Compound & Space group & Theory & Result \\
\hline
Rh4Mg8Sr & I4/mmm & DFT (r2SCAN) & average Bader charge of Sr 1.24 e; average Bader charge of Mg 1.36 e; average Bader charge of Rh -3.04 e \\
Ni15Mg2Ca2 & R-3m & r2SCAN + SOC & MAE density 0.92 MJ/m³; magnetic anisotropy ΔE 0.093 meV per magnetic atom; magnetic anisotropy field HK 6.7 T; magnetic hardness parameter κ 3.14; theoretical maximum energy product 23 kJ/m³; spin magnetisation 0.34 T \\